{"formula": "K2GeSe3", "sg": "P-1", "case": "Se vacancy, site 2i at 0.37 0.81 0.92", "xc": "r2SCAN+rVV10 with HSE06 band edges", "remark": "further charges may be stable", "FWHM at 300 K of the luminescence from electron capture by a centre of charge +1 [eV]": 0.48}
{"formula": "K4SSe", "sg": "P4/mmm", "xc": "r2SCAN", "remark": "without LO-TO splitting", "highest Γ-point phonon frequency [cm⁻¹]": 171}
{"formula": "V3CP", "sg": "Cmcm", "case": "(001) in-plane biaxial strain of -1%", "xc": "EV93", "electronic density of states near the Fermi level (within about 0.2 eV) [states/eV per atom]": 0.735}
{"formula": "Li3Rh2US6", "sg": "C2/m", "xc": "r2SCAN", "enthalpy of formation [eV/atom]": -1.2}